monoclinic Pb6SSeTe4 [Cm] | GFN1-xTB (tight binding) | unit cell volume: 680.7 Å³ | number of atoms in the cell: 24
triclinic Sr2Si3GeO10 [P-1] | DFT (PBEsol) | volume of the unit cell: 175.1 Å³ | number of formula units Z: 1